Computed values

Crystal; Space group; Functional; Volume [Å³ per atom]
La2ScSbTe6; Cm; MACE-MPA-0+D3(BJ) (machine-learned potential); 34.5
strontium iron titanium oxide Sr₅FeTi₄O₁₅; #12; r²SCAN+U; 11.9
Ba₂ScGeO₆; #225; DFT (r2SCAN); 13.2
cesium calcium oxide CsCa₃O; #99; DFT (r2SCAN); 44.7